Computed values

Q: What does r2SCAN give for rhombohedral Ca3Cu2Al7 [R-3m]?
A: The total magnetic moment per formula unit is 0.00 Bohr magnetons.

Task: estimate the r2SCAN+rVV10 result for monoclinic Tb2PdGe2 [C2/m] (remark: 4f moments left out).
Answer: total magnetic moment 0.52 μB/formula unit

Task: estimate the PBE result for HfTiV2O8 [P2] (remark: another spin order may be lower).
Answer: magnetic moment 2.00 μB/formula unit

Q: What does r2SCAN give for orthorhombic HgMnSnSe4 [P222]?
A: The net moment is 0.00 μB/formula unit.

Q: What does r2SCAN give for tetragonal CrNiAg2 [I4/mmm]?
A: The magnetic moment is 0.00 μB per formula unit.

Task: estimate the r2SCAN result for monoclinic CuIrTeSe3 [P2_1].
Answer: total magnetic moment 0.00 μB/formula unit

Q: What does PBE give for Gd2MgAu3 [P-3m1]?
A: The net moment is 0.00 μB/formula unit.

Q: What does optB86b-vdW give for tetragonal MnAu2 [I4/mmm]?
A: The magnetic moment is 3.97 μB/formula unit.

Task: estimate the DSH result for rhombohedral NaLi2MoF6 [R-3] (remark: another spin order may be lower).
Answer: total magnetic moment 3.0 μB/formula unit

Q: What does HSE06 give for orthorhombic MgCuZn2O4 [Pmm2] (remark: another spin order may be lower)?
A: The magnetic moment is 1.00 μB per formula unit.

Q: What does BEEF-vdW give for orthorhombic MnFeSn [Pnma]?
A: The net moment is 5.77 μB/formula unit.

Task: estimate the rev-vdW-DF2 result for W3VSe4Te4 [P3m1] (remark: another spin order may be lower).
Answer: magnetic moment 0.83 μB/formula unit

Task: estimate the r2SCAN result for tetragonal VNi [I4_1/amd].
Answer: magnetic moment 1.6 μB/formula unit

Q: What does PBE give for tetragonal manganese dioxide [I4_1/amd] (remark: not the ground state)?
A: The total spin moment per formula unit is 3.0 μB.

Task: estimate the r2SCAN result for NaLaGeSe4 [Ama2].
Answer: magnetic moment 0.00 μB per formula unit

Task: estimate the r2SCAN+rVV10 result for K2NaAlAs2 [Ibam].
Answer: net magnetic moment 0.00 μB/formula unit

Q: What does r2SCAN+U+rVV10 give for monoclinic Ag2Mn3Cl8 [C2/m] (remark: the magnetic order is undecided)?
A: The net magnetic moment is 0.00 μB per formula unit.

Task: estimate the r2SCAN result for orthorhombic TaRuP [Pnma].
Answer: magnetic moment 0.00 μB/formula unit

Q: What does r2SCAN+rVV10 give for monoclinic Gd2SnO5 [P2_1/c] (remark: the magnetic order is undecided)?
A: The total magnetic moment per formula unit is 0.00 μB.

Task: estimate the PBEsol result for Y6Cr2InN3 [C2/m] (remark: not the ground state).
Answer: net magnetic moment 8.12 μB per formula unit

Q: What does r2SCAN+rVV10 give for tetragonal Rb2ZnSnTe4 [I-42m]?
A: The total magnetization is 0.00 μB per formula unit.

Task: estimate the r2SCAN result for FeRh5Pd2 [I4/mmm].
Answer: net moment per formula unit 5.4 μB

Q: What does r2SCAN give for DyTaO4 [C2/c] (remark: 4f moments left out)?
A: The magnetic moment is 0.00 μB/formula unit.

Q: What does PBEsol+U give for orthorhombic CuCrSnS4 [Imma]?
A: The total magnetic moment per formula unit is 0.00 μB.

Q: What does PBE give for V2ON [R-3m]?
A: The total spin moment is 0.00 μB/formula unit.

Task: estimate the r2SCAN result for monoclinic Y2MnCo2Ni [C2/m].
Answer: magnetic moment 5.03 μB/formula unit

Task: estimate the optB86b-vdW result for orthorhombic K2NbOBr5 [Imm2].
Answer: magnetic moment 0.00 μB/formula unit

Q: What does r2SCAN+U give for trigonal LiCdMoF6 [P-31c]?
A: The magnetic moment is 3.00 μB/formula unit.

Task: estimate the rev-vdW-DF2 result for MgIn8 [I4/mmm].
Answer: net moment 0.00 μB/formula unit

Q: What does r2SCAN+rVV10 give for Cs2K3AgAs2 [C2221]?
A: The net moment per formula unit is 0.00 μB.

Task: estimate the HSE06 result for Ba3NiN2O [P4/mmm] (remark: other calculations of this phase find no net moment).
Answer: total spin moment 2.00 μB/formula unit

Q: What does HSE06 give for trigonal Mn6SSeTe4 [P3m1] (remark: another spin order may be lower)?
A: The magnetic moment is 30.0 μB/formula unit.